Simulation summary

PET-OMAD-S (machine-learned potential) gives β-tin-type indium monoantimonide in I-4m2 a unit cell volume of 106.8 Å³, a number of formula units Z of 2 and a volume per atom of 26.70 Å³.

PET-OMat-S (machine-learned potential) predicts that MgHfIr2 in Fm-3m has a unit cell volume (16 atoms) of 260.6 Å³ and a volume per atom of 16.28 Å³.

SCAN+rVV10 gives Sc4AsP2Bi in P2/m a unit cell volume (8 atoms) of 166.7 Å³.

r²SCAN gives gallium monoarsenide in Cmc21 a unit cell volume (8 atoms) of 182.0 Å³ and a volume per atom of 22.75 Å³.

GGA-PBEsol predicts that bismuth disulfide in C2/m has a unit cell volume of 555.9 Å³, a number of atoms in the cell of 24 and a volume per atom of 23.16 Å³.

r²SCAN+D3(BJ)-ATM predicts that Ba2Ag2SeTeF2 in P4mm has a unit cell volume (8 atoms) of 187.4 Å³.

PET-OMat-S (machine-learned potential) predicts that Cs2LiMnI6 in P-3m1 has a unit cell volume (Z = 1) of 415.2 Å³.

r²SCAN gives Ti5Ga2C3 in R-3m a unit cell volume (hexagonal axes) of 388.2 Å³, a number of formula units Z of 3 and a volume per atom of 12.94 Å³.

GFN1-xTB (tight binding) gives Ga2Al3As4P in R3m a unit cell volume (hexagonal axes) of 672.7 Å³ and a number of formula units Z of 3.

r²SCAN+rVV10 predicts that Mg2PoTe in P-6m2 has a unit cell volume (Z = 1) of 108.8 Å³.

GGA-PBEsol gives CdAu2Ga in P63/mmc a unit cell volume of 146.2 Å³, a number of formula units Z of 2 and a volume per atom of 18.27 Å³.

PET-OMAD-S (machine-learned potential) gives YPt5Ga2 in Fmmm a unit cell volume of 501.4 Å³ and a number of formula units Z of 4.

r²SCAN gives Heusler Ru2TiSn in Fm-3m a unit cell volume (16 atoms) of 244.3 Å³.

r²SCAN gives LiAcGeO4 in I-4 a unit cell volume (14 atoms) of 195.0 Å³.

r²SCAN predicts that LiN in Immm has a unit cell volume of 143.2 Å³ and a number of atoms in the cell of 16.

GGA-PBEsol predicts that LaLuGa2S6 in P4/mmm has a unit cell volume of 202.8 Å³, a number of formula units Z of 1 and a volume per atom of 20.28 Å³.

SevenNet-0 (machine-learned potential) predicts that D019 MoCo3 in P63/mmc has a unit cell volume (Z = 2) of 92.58 Å³ and a volume per atom of 11.57 Å³.

GGA-PBEsol predicts that Heusler MnCo2Ge has a unit cell volume of 182.1 Å³ and a number of atoms in the cell of 16.

r²SCAN+rVV10 predicts that Cu2Ga2Te3Se in C2 has a unit cell volume (16 atoms) of 407.8 Å³.

PET-OMat-S (machine-learned potential) gives A15 niobium-three-tin a unit cell volume of 151.4 Å³, a number of atoms in the cell of 8 and a volume per atom of 18.93 Å³.

GGA-PBEsol gives MgMnZn2N in P4/mmm (remark: not the ground state) a unit cell volume of 68.46 Å³, a number of formula units Z of 1 and a volume per atom of 13.69 Å³.

r²SCAN gives Li4MgAu in P3m1 a unit cell volume of 103.9 Å³ and a number of formula units Z of 1.

GGA-PBEsol predicts that tetragonal thallium indium telluride in I4/mcm has a unit cell volume (Z = 4) of 499.5 Å³ and a volume per atom of 31.22 Å³.

r²SCAN gives Ga4PAsSb2 in R3m a unit cell volume (hexagonal axes) of 602.6 Å³ and a number of formula units Z of 3.